DFT-r2SCAN predicts that SrScNpO6 (space group #163) has an electric field gradient (EFG) V_zz at strontium nuclei of -0.72 ×10²¹ V/m², an EFG asymmetry parameter η at the Sr site of 0.00, a magnitude of e²qQ/h at the Sr site of 5.32 MHz, a frequency of the uppermost Sr NQR line of 0.887 MHz, an electric field gradient (EFG) V_zz at scandium nuclei of 1.96 ×10²¹ V/m² and an EFG asymmetry parameter η at the Sc site of 0.00.